Calculated properties

magnesium carbodiimide (MgCN2) in I-42d by r2SCAN+rVV10 → unit cell volume 432.0 Å³, number of formula units Z 8
nitryl fluoride (NO2F) in Cmcm by r2SCAN+rVV10 → unit cell volume (16 atoms) 207.5 Å³, volume per atom 12.97 Å³
scandium orthoaluminate (ScAlO3) in R3c by SevenNet-l3i5 (machine-learned potential) → unit cell volume (hexagonal axes, 30 atoms) 301.5 Å³
YAuGa3 in I4mm by DFT-r2SCAN → unit cell volume 191.2 Å³, number of formula units Z 2
Hg3Be2Se4Te in Imm2 by PET-OMAD-S (machine-learned potential) → unit cell volume 479.9 Å³, number of atoms in the cell 20
Gd3Pt4Se in P4/mmm by DFT-r2SCAN → unit cell volume 170.4 Å³, number of formula units Z 1, volume per atom 21.30 Å³
Ti2N2O in I4/mmm by SevenNet-0+D3(BJ) (machine-learned potential) → unit cell volume (Z = 2) 141.3 Å³, volume per atom 14.13 Å³
Sc2IrO6 in P321 by DFT-r2SCAN → unit cell volume (Z = 3) 315.4 Å³, volume per atom 11.68 Å³
NaAg2PS4 in I-42m by MACE-MPA-0 (machine-learned potential) → unit cell volume 366.8 Å³, number of formula units Z 2
Pb2C in I-4m2 by OFR2 → unit cell volume (Z = 4) 294.9 Å³
Sc3As2S in P-3m1 by revTPSS → unit cell volume 116.4 Å³, number of atoms in the cell 6
Sc2Pd3Ag3 in P6_3/mmc by DFT-r2SCAN → unit cell volume 267.5 Å³, number of atoms in the cell 16